Calculated properties

We ran DFT (r2SCAN) on In4PdBa (space group Cmcm, #63) and found that its density of states at the Fermi level is 0.38 per eV per atom.
We ran r2SCAN+rVV10 on GaInBa2S5 (space group Cmc21, #36) (at T = 300 K) and found that its median heat-carrier speed in the most thermally conductive direction is 1.5 km s⁻¹ and its median τ_ph (heat carriers, highest-κ direction) is 2.5 ps.
We ran r2SCAN + spin-orbit coupling on holes in rock-salt NaF (space group Fm-3m) (remark: The holes are so heavy that they may hop rather than move in bands, which the calculation assumes) and found that its maximum power factor divided by relaxation time at 300 K is 18 ×10¹⁰ W/(m K² s), its maximum power factor divided by relaxation time at 600 K is 35 ×10¹⁰ W/(m K² s) and its maximum power factor divided by relaxation time at 900 K is 44 ×10¹⁰ W/(m K² s).
We ran r2SCAN+U on PdNi2F6 (space group P-31m, #162) (at T = 300 K) and found that its median free path ℓ of the phonons that carry heat is 40 nm, its thermal-conductivity-weighted median phonon group velocity is 2.5 km s⁻¹ and its median lifetime of heat-carrying phonons is 14 ps.
We ran r2SCAN + spin-orbit coupling on CdAg4Si2S7 (space group Cc, #9) and found that its intrinsic σ/τ at 900 K is 0.00018 ×10¹⁸ per Ω m s.
When Ti2Ta4W (space group P-1) is calculated with DFT (r2SCAN), the occupation n_3d per Ti atom is 2.8, the titanium 3d band centre (filled states only, Fermi level at zero) is -1.33 eV, the occupation n_5d per Ta atom is 4.1, the tantalum 5d band centre (filled states only, Fermi level at zero) is -1.78 eV, the occupation n_5d per W atom is 5.1 and the tungsten 5d band centre (filled states only, Fermi level at zero) is -2.06 eV.
We ran r2SCAN+rVV10 on C18H20B2F6MnN12Sb (space group P-1, #2) and found that its zz component of the Mn electric-field-gradient tensor in its principal axis system is -13.4 ×10²¹ V/m², its electric field gradient asymmetry η at the manganese nucleus is 0.09, its unsigned quadrupole coupling constant (QCC) of Mn is 107 MHz, its maximum manganese nuclear quadrupole resonance (NQR) frequency is 31.9 MHz, its zz component of the Sb electric-field-gradient tensor in its principal axis system is 0.44 ×10²¹ V/m² and its electric field gradient asymmetry η at the antimony nucleus is 0.93.
When AlLiCu4 (space group C2/m, #12) is calculated with DFT (r2SCAN) (remark: without LO-TO splitting), the maximum zone-center phonon frequency (no LO-TO splitting) is 508 cm-1.